| formula | symmetry | functional | remark | total magnetic moment per formula unit [μB] |
|---|---|---|---|---|
| InPt₅P | P4/mmm | DFT-r2SCAN | - | 0.00 |
| gadolinium cuprate | I4/mmm | PBEsol+SOC | other calculations of this phase find no net moment | 13.90 |